Computed values

Task: estimate the PBEsol+DMFT result for CuAgIrBr6 (space group R3).
Answer: Sommerfeld parameter γ 28.440 mJ/(mol K²)